Simulation summary

[r²SCAN shifted to the HSE06 gap] UPaO5 in C2/c, No. 15: static refractive index n(0) = 2.00, high-frequency dielectric constant = 4.01, refractive index at 589 nm = 2.04, Δn (long-wavelength limit) = 0.119, double refraction for 589 nm light = 0.124, Abbe number (ν_d) = 37
[r²SCAN shifted to the HSE06 gap] MnCe6Si2S14 in P3, No. 143: static refractive index n(0) = 2.42, high-frequency dielectric constant = 5.83, refractive index at 589 nm = 2.55, Δn (long-wavelength limit) = 0.000, double refraction for 589 nm light = 0.020, direct optical absorption onset E_onset at 1 μm⁻¹ = 2.40 eV
[r²SCAN shifted to the HSE06 gap with spin–orbit coupling] Sn3TlNa5 in P21/c, No. 14: static refractive index n(0) = 4.26, high-frequency dielectric constant = 18.1, refractive index at 589 nm = 3.62, Δn (long-wavelength limit) = 0.354, double refraction for 589 nm light = 0.616, direct optical absorption onset E_onset at 1 μm⁻¹ = 0.65 eV
[r²SCAN+rVV10 shifted to the HSE06 gap] BiBaNa2H in P4/mmm, No. 123: static refractive index n(0) = 3.03, high-frequency dielectric constant = 9.19, refractive index at 589 nm = 3.63, Δn (long-wavelength limit) = 0.189, double refraction for 589 nm light = 0.149, direct optical absorption onset E_onset at 1 μm⁻¹ = 1.17 eV
[r²SCAN+rVV10 shifted to the HSE06 gap] trirhenium nonachloride (ReCl3) in R-3m, No. 166: static refractive index n(0) = 2.47, high-frequency dielectric constant = 6.11, Δn (long-wavelength limit) = 0.242, double refraction for 589 nm light = 1.529, direct optical absorption onset E_onset at 1 μm⁻¹ = 1.56 eV
[r²SCAN shifted to the HSE06 gap] NpPbLi2O6 in R3, No. 146: static refractive index n(0) = 2.17, high-frequency dielectric constant = 4.69, refractive index at 589 nm = 2.24, Δn (long-wavelength limit) = 0.010, double refraction for 589 nm light = 0.010, Abbe number (ν_d) = 21
[r²SCAN+rVV10 shifted to the HSE06 gap] ReTlKBr6 in P-31c, No. 163: static refractive index n(0) = 2.03, high-frequency dielectric constant = 4.12, refractive index at 589 nm = 2.16, Δn (long-wavelength limit) = 0.008, double refraction for 589 nm light = 0.014, direct optical absorption onset E_onset at 1 μm⁻¹ = 2.74 eV
[r²SCAN shifted to the HSE06 gap] NaMg2RhH8 in P-3m1: static refractive index n(0) = 1.93, high-frequency dielectric constant = 3.74, refractive index at 589 nm = 2.00, Δn (long-wavelength limit) = 0.085, double refraction for 589 nm light = 0.090, Abbe number (ν_d) = 20
[r²SCAN+rVV10 shifted to the HSE06 gap] TcRb2Br2Cl4 in I4/mmm, No. 139: static refractive index n(0) = 1.95, high-frequency dielectric constant = 3.78, refractive index at 589 nm = 2.04, Δn (long-wavelength limit) = 0.093, double refraction for 589 nm light = 0.129, Abbe number (ν_d) = 12
[r²SCAN+U+rVV10 shifted to the HSE06 gap] ferrous perrhenate (FeRe2O8) in C2/m, No. 12: static refractive index n(0) = 2.13, high-frequency dielectric constant = 4.54, refractive index at 589 nm = 2.28, Δn (long-wavelength limit) = 0.097, double refraction for 589 nm light = 0.252, direct optical absorption onset E_onset at 1 μm⁻¹ = 2.48 eV
[r²SCAN+U shifted to the HSE06 gap] NiCr2GeO6 in R3: static refractive index n(0) = 2.12, high-frequency dielectric constant = 4.47, refractive index at 589 nm = 2.17, Δn (long-wavelength limit) = 0.008, double refraction for 589 nm light = 0.012, Abbe number (ν_d) = 30
[r²SCAN+rVV10 shifted to the HSE06 gap] Y2CeCs2S6 in C2/m, No. 12: static refractive index n(0) = 2.15, high-frequency dielectric constant = 4.62, refractive index at 589 nm = 2.29, Δn (long-wavelength limit) = 0.157, double refraction for 589 nm light = 0.237, direct optical absorption onset E_onset at 1 μm⁻¹ = 2.75 eV
[r²SCAN+U shifted to the HSE06 gap] manganous sulfate (MnSO4) in P-1, No. 2: static refractive index n(0) = 1.64, high-frequency dielectric constant = 2.68, refractive index at 589 nm = 1.65, Δn (long-wavelength limit) = 0.034, double refraction for 589 nm light = 0.037, Abbe number (ν_d) = 61
[r²SCAN+rVV10 shifted to the HSE06 gap] PuRbTeBr2 in Cmcm, No. 63: static refractive index n(0) = 2.33, high-frequency dielectric constant = 5.43, refractive index at 589 nm = 2.13, Δn (long-wavelength limit) = 0.555, double refraction for 589 nm light = 0.184, direct optical absorption onset E_onset at 1 μm⁻¹ = 1.19 eV
[r²SCAN+U shifted to the HSE06 gap] WAl2MnO8 in Cmmm, No. 65: static refractive index n(0) = 2.29, high-frequency dielectric constant = 5.26, refractive index at 589 nm = 2.41, Δn (long-wavelength limit) = 0.225, double refraction for 589 nm light = 0.278, direct optical absorption onset E_onset at 1 μm⁻¹ = 2.98 eV
[r²SCAN shifted to the HSE06 gap] MoNb2O8 in P1, No. 1: static refractive index n(0) = 2.19, high-frequency dielectric constant = 4.80, refractive index at 589 nm = 2.27, Δn (long-wavelength limit) = 0.136, double refraction for 589 nm light = 0.152, Abbe number (ν_d) = 20